DFT results

Formula & Symmetry & Functional & Result \\
\hline
Sr$_{2}$SbH & P4/mmm, no. 123 & SevenNet-l3i5 (machine-learned potential) & volume of the conventional unit cell (Z = 1) 126.0 Å³ \\
NaMnAsO$_{4}$ & Pnma, no. 62 & PBE+U & cell volume V 374.6 Å³; number of atoms in the cell 28; volume per atom 13.38 Å³ \\
Ba$_{4}$CaCu$_{2}$O$_{6}$(CO$_{3}$) & Amm2, no. 38 & r2SCAN & unit-cell volume (34 atoms) 544.0 Å³; volume per atom 16.00 Å³ \\
lautite (CuAsS) & - & r2SCAN & unit cell volume 231.2 Å³; number of formula units Z 4; volume per atom 19.27 Å³ \\
fluorite-type mercury(II) fluoride & - & HSEsol & volume of the conventional unit cell 165.5 Å³; number of formula units Z 4 \\
Cu$_{2}$CdSnTe$_{3}$S & Cm, no. 8 & PBEsol & unit cell volume (16 atoms) 432.1 Å³; volume per atom 27.00 Å³ \\
C$_{15}$H$_{15}$N$_{5}$O$_{2}$ & P-1, no. 2 & r2SCAN+rVV10 & conventional cell volume 688.9 Å³; number of formula units Z 2 \\
lithium chromate (Li$_{2}$CrO$_{4}$) & Cmcm, no. 63 & PBEsol & cell volume 297.6 Å³; number of atoms in the cell 28 \\
Mg$_{3}$CuAl$_{3}$Ge$_{2}$ & P-62m, no. 189 & r2SCAN & unit-cell volume (Z = 1) 154.6 Å³; volume per atom 17.18 Å³ \\
CsRbAgAs & P21/m & MACE-MPA-0 (machine-learned potential) & cell volume 288.5 Å³; number of formula units Z 2; volume per atom 36.07 Å³ \\
Rh4Co5 & I4/mmm & r2SCAN & cell volume 225.8 Å³; number of atoms in the cell 18 \\
NaLi$_{2}$NbSe$_{4}$ & C2, no. 5 & r2SCAN+rVV10 & cell volume 694.4 Å³; number of formula units Z 4 \\